{"formula": "Cd2GeS4", "sg": "I-42m", "xc": "TASK", "average electron effective mass [m0]": 0.32}
{"formula": "PuTiF6", "sg": "P-1", "xc": "r2SCAN+U", "average electron effective mass [m0]": 9.80}
{"formula": "Zn2NiTeO6", "sg": "C2/c", "xc": "r2SCAN+U", "average electron effective mass [m0]": 0.27}
{"formula": "Ba2SnS3F2", "sg": "Pnma", "xc": "DFT-r2SCAN", "average electron effective mass [m0]": 1.20}